| Crystal | Space group | Method | Result |
|---|---|---|---|
| strontium titanium niobium oxide Sr2TiNbO6 | P4/mmm | DFT-r2SCAN | unit cell volume (Z = 1) 126.1 Å³ |
| titanium vanadium germanide TiVGe | Pmm2 | DFT-PBEsol | unit cell volume (6 atoms) 87.87 Å³ |
| Ir3Zn2Ga | Cmmm | DFT-PBEsol | conventional cell volume 324.2 Å³; number of atoms in the cell 24 |
| Bi1 Br4 Sb3 Te4 | Cm | HSE06+D3(BJ) | volume of the conventional unit cell 776.8 Å³; number of atoms in the cell 24 |
| Mn-Fe-Pd-Co compound Mn2Fe2PdCo | P2/m | DFT-r2SCAN | cell volume V (6 atoms) 79.94 Å³ |
| S1 Se2 Ti2 | P21/m | DFT-r2SCAN | volume of the unit cell 201.7 Å³; number of formula units Z 2; volume per atom 20.17 Å³ |
| Fe-Pt-Al compound Fe10Pt17Al3 | C2 | DFT-r2SCAN | unit cell volume 855.0 Å³; number of atoms in the cell 60; volume per atom 14.25 Å³ |
| iridium bismuth telluride IrBiTe | P213 | PET-OMAD-S (machine-learned potential) | conventional cell volume 278.8 Å³; number of atoms in the cell 12 |
| magnesium platinum oxide MgPtO3 | P21/c | DFT-r2SCAN | unit-cell volume 206.0 Å³; number of formula units Z 4 |
| cadmium aluminum indium oxide CdAlInO4 | Imma | SCAN+rVV10 | cell volume V (28 atoms) 336.5 Å³; volume per atom 12.02 Å³ |
| Al1 As2 Ga1 In2 P2 | C2 | SevenNet-0 (machine-learned potential) | unit cell volume (16 atoms) 395.7 Å³; volume per atom 24.73 Å³ |
| niobium tungsten sulfide NbWS4 | Cm | rev-vdW-DF2 | cell volume V 220.7 Å³; number of formula units Z 2 |